[r2SCAN+U] GaIn₂CeCl₆ (P2₁/c): number of electrons in occupied 5d states per Ce atom = 1.5, number of electrons in occupied 4f states per Ce atom = 1.2, DOS-weighted average of E − E_VBM over occupied Ce 4f states = -0.18 eV, number of electrons in occupied 5s states per In atom = 1.9, DOS-weighted average of E − E_VBM over occupied In 5s states = -2.44 eV, number of electrons in occupied 5p states per In atom = 0.7
[r2SCAN+rVV10] HfSc₂Cs₂Te₆ (C2/m): number of electrons in occupied 5p states per Te atom = 4.7, DOS-weighted average of E − E_VBM over occupied Te 5p states = -2.33 eV
[r2SCAN] YSbO₂S (P2₁/m): number of electrons in occupied 4d states per Y atom = 1.4, DOS-weighted average of E − E_VBM over occupied Y 4d states = -3.79 eV, number of electrons in occupied 5s states per Sb atom = 1.6, DOS-weighted average of E − E_VBM over occupied Sb 5s states = -7.13 eV, number of electrons in occupied 5p states per Sb atom = 1.6, DOS-weighted average of E − E_VBM over occupied Sb 5p states = -4.57 eV
[r2SCAN] ZnPd₆V (P4/mmm): number of electrons in occupied 3d states per V atom = 3.7, occupied V 3d band centre relative to E_F = -2.21 eV, number of electrons in occupied 4d states per Pd atom = 9.3, occupied Pd 4d band centre relative to E_F = -2.91 eV, number of electrons in occupied 3d states per Zn atom = 10, occupied Zn 3d band centre relative to E_F = -6.99 eV
[r2SCAN] PdIrNb₂ (P4/mmm): number of electrons in occupied 4d states per Nb atom = 4.2, occupied Nb 4d band centre relative to E_F = -2.49 eV, number of electrons in occupied 5d states per Ir atom = 7.8, occupied Ir 5d band centre relative to E_F = -3.46 eV, number of electrons in occupied 4d states per Pd atom = 9.2, occupied Pd 4d band centre relative to E_F = -3.66 eV
[r2SCAN] AcO₂H₂Cl (P2₁/m): number of electrons in occupied 1s states per H atom = 0.3, DOS-weighted average of E − E_VBM over occupied H 1s states = -4.82 eV, number of electrons in occupied 3p states per Cl atom = 5.4, DOS-weighted average of E − E_VBM over occupied Cl 3p states = -1.34 eV
[r2SCAN] SnCu₂O₃ (Imm2): number of electrons in occupied 2p states per O atom = 5.1, occupied O 2p band centre relative to E_F = -5.57 eV
[r2SCAN] TaZn8 (I4/mmm): number of electrons in occupied 5d states per Ta atom = 5.1, occupied Ta 5d band centre relative to E_F = -2.26 eV, number of electrons in occupied 3d states per Zn atom = 10, occupied Zn 3d band centre relative to E_F = -7.91 eV
[r2SCAN+U] NiV3O8 (P1): number of electrons in occupied 3d states per Ni atom = 8.1, DOS-weighted average of E − E_VBM over occupied Ni 3d states = -3.19 eV, number of electrons in occupied 3d states per V atom = 2.9, DOS-weighted average of E − E_VBM over occupied V 3d states = -4.42 eV, number of electrons in occupied 2p states per O atom = 4.8, DOS-weighted average of E − E_VBM over occupied O 2p states = -3.90 eV
[r2SCAN+U] La2CuRhO6 (P-1): number of electrons in occupied 5d states per La atom = 1.1, occupied La 5d band centre relative to E_F = -3.72 eV, number of electrons in occupied 4f states per La atom = 0.2, occupied La 4f band centre relative to E_F = -2.65 eV, number of electrons in occupied 3d states per Cu atom = 9.2, occupied Cu 3d band centre relative to E_F = -4.09 eV
[r2SCAN] CrB-type VB (Cmcm): number of electrons in occupied 3d states per V atom = 3.9, occupied V 3d band centre relative to E_F = -2.55 eV, number of electrons in occupied 2p states per B atom = 2.6, occupied B 2p band centre relative to E_F = -4.60 eV
[r2SCAN] Tc₄CeP₂ (Cmmm): number of electrons in occupied 3p states per P atom = 3.4, occupied P 3p band centre relative to E_F = -4.69 eV
[r2SCAN] VMoCo6 (P4/mmm): number of electrons in occupied 3d states per V atom = 3.9, occupied V 3d band centre relative to E_F = -2.77 eV, number of electrons in occupied 4d states per Mo atom = 5.3, occupied Mo 4d band centre relative to E_F = -3.77 eV, number of electrons in occupied 3d states per Co atom = 7.9, occupied Co 3d band centre relative to E_F = -2.17 eV
[r2SCAN] SnAgSbS₄ (Imma): number of electrons in occupied 4d states per Ag atom = 9.8, DOS-weighted average of E − E_VBM over occupied Ag 4d states = -3.59 eV, number of electrons in occupied 5s states per Sn atom = 1.2, DOS-weighted average of E − E_VBM over occupied Sn 5s states = -8.76 eV, number of electrons in occupied 5p states per Sn atom = 1.9, number of electrons in occupied 5s states per Sb atom = 2.0
[r2SCAN] RhTi₂Ge₂ (C2/m): number of electrons in occupied 3d states per Ti atom = 2.9, occupied Ti 3d band centre relative to E_F = -1.83 eV, number of electrons in occupied 4d states per Rh atom = 8.4, occupied Rh 4d band centre relative to E_F = -3.28 eV, number of electrons in occupied 4s states per Ge atom = 1.3, occupied Ge 4s band centre relative to E_F = -9.56 eV
[r2SCAN] GaInAu (P4/nmm): number of electrons in occupied 5d states per Au atom = 9.5, occupied Au 5d band centre relative to E_F = -5.52 eV, number of electrons in occupied 5s states per In atom = 1.2, occupied In 5s band centre relative to E_F = -5.73 eV, number of electrons in occupied 5p states per In atom = 2.0, occupied In 5p band centre relative to E_F = -3.79 eV
[r2SCAN] GaY₂CaO (P4/mmm): number of electrons in occupied 2p states per O atom = 5.0, occupied O 2p band centre relative to E_F = -6.50 eV
[r2SCAN] AgNi₉Fe₂ (P4/mmm): number of electrons in occupied 3d states per Fe atom = 6.6, occupied Fe 3d band centre relative to E_F = -3.64 eV, number of electrons in occupied 3d states per Ni atom = 8.8, occupied Ni 3d band centre relative to E_F = -2.22 eV, number of electrons in occupied 4d states per Ag atom = 9.8, occupied Ag 4d band centre relative to E_F = -5.48 eV
[r2SCAN] Zn₂CuPtMg₂Sc₂ (P4̄m2): number of electrons in occupied 3d states per Zn atom = 10, occupied Zn 3d band centre relative to E_F = -7.46 eV
[r2SCAN] LaPt4P6 (C2/c): number of electrons in occupied 3p states per P atom = 3.5, occupied P 3p band centre relative to E_F = -5.10 eV
[r2SCAN] BiIn2SbO8 (Cmmm): number of electrons in occupied 2p states per O atom = 4.9, DOS-weighted average of E − E_VBM over occupied O 2p states = -2.26 eV
[r2SCAN+U] FeTi₅P₆O₂₄ (P1): number of electrons in occupied 2p states per O atom = 5.0, DOS-weighted average of E − E_VBM over occupied O 2p states = -5.37 eV
[r2SCAN+rVV10] C13H10N2O3 (P-1): number of electrons in occupied 2p states per N atom = 2.8, DOS-weighted average of E − E_VBM over occupied N 2p states = -6.74 eV
[r2SCAN] Zr2V3Co (Amm2): number of electrons in occupied 4d states per Zr atom = 3.2, occupied Zr 4d band centre relative to E_F = -1.60 eV, number of electrons in occupied 3d states per V atom = 4.0, occupied V 3d band centre relative to E_F = -1.28 eV, number of electrons in occupied 3d states per Co atom = 7.9, occupied Co 3d band centre relative to E_F = -2.02 eV
[r2SCAN] YTi5 (P-62m): number of electrons in occupied 4d states per Y atom = 2.5, occupied Y 4d band centre relative to E_F = -1.53 eV, number of electrons in occupied 3d states per Ti atom = 2.9, occupied Ti 3d band centre relative to E_F = -1.16 eV
[r2SCAN] EuSi₆ (Cmcm): number of electrons in occupied 5d states per Eu atom = 1.6, occupied Eu 5d band centre relative to E_F = -4.84 eV, number of electrons in occupied 4f states per Eu atom = 6.9, occupied Eu 4f band centre relative to E_F = -0.73 eV, number of electrons in occupied 3p states per Si atom = 2.8, occupied Si 3p band centre relative to E_F = -4.53 eV
[r2SCAN] Sn₃Rh₂Ca₂ (C2/m): number of electrons in occupied 4d states per Rh atom = 8.6, occupied Rh 4d band centre relative to E_F = -2.46 eV, number of electrons in occupied 5s states per Sn atom = 1.5, occupied Sn 5s band centre relative to E_F = -7.83 eV, number of electrons in occupied 5p states per Sn atom = 3.0, occupied Sn 5p band centre relative to E_F = -3.19 eV
[r2SCAN] Ir₃Te₄Se₂ (C2/m): number of electrons in occupied 5d states per Ir atom = 7.9, occupied Ir 5d band centre relative to E_F = -3.25 eV, number of electrons in occupied 5s states per Te atom = 1.8, occupied Te 5s band centre relative to E_F = -12.05 eV, number of electrons in occupied 5p states per Te atom = 4.0, occupied Te 5p band centre relative to E_F = -3.94 eV
[r2SCAN+rVV10] BiY₂ (I4/mmm): number of electrons in occupied 4d states per Y atom = 2.1, occupied Y 4d band centre relative to E_F = -1.69 eV, number of electrons in occupied 6s states per Bi atom = 1.6, occupied Bi 6s band centre relative to E_F = -11.51 eV, number of electrons in occupied 6p states per Bi atom = 3.8, occupied Bi 6p band centre relative to E_F = -3.14 eV
[r2SCAN+rVV10] Mg₂Fr₂Te₃ (C2/m): number of electrons in occupied 5s states per Te atom = 1.9, DOS-weighted average of E − E_VBM over occupied Te 5s states = -10.31 eV, number of electrons in occupied 5p states per Te atom = 5.3, DOS-weighted average of E − E_VBM over occupied Te 5p states = -1.68 eV
[r2SCAN] MgPtSi (Pnma): number of electrons in occupied 5d states per Pt atom = 9.1, occupied Pt 5d band centre relative to E_F = -4.66 eV, number of electrons in occupied 3p states per Si atom = 3.4, occupied Si 3p band centre relative to E_F = -4.39 eV
[r2SCAN] Ti5Ge3C (P63/mcm): number of electrons in occupied 3d states per Ti atom = 2.9, occupied Ti 3d band centre relative to E_F = -2.00 eV, number of electrons in occupied 4s states per Ge atom = 1.4, occupied Ge 4s band centre relative to E_F = -9.12 eV, number of electrons in occupied 4p states per Ge atom = 3.2, occupied Ge 4p band centre relative to E_F = -3.09 eV